{"formula": "Li2MnF4", "sg": "P4122", "xc": "r²SCAN+U", "remark": "the magnetic order is undecided", "site magnetic moment (max.) [μB]": 4.21, "μ0M [T]": 0.77, "E(lowest non-FM order) − E(FM) [meV per magnetic atom]": 0.0}
{"formula": "ZB InP", "case": "Sr_In center", "xc": "r²SCAN+rVV10, against HSE06's band edges", "acceptor transition level relative to the valence band maximum [eV]": 0.47, "depth of the deepest CTL from the closest band edge [eV]": 0.47}